Crystal; Space group; Case; Theory; Binding energy (BE) of one additional F atom [eV]; Change in cell volume induced by one extra fluorine atom [Å³]; Change in total cell magnetisation on addition of one fluorine atom [μ_B]
ordered Ta₀.₄Nb₀.₆; Fmmm, No. 69; F interstitial; r2SCAN meta-GGA; 2.52; 10.8; 0.00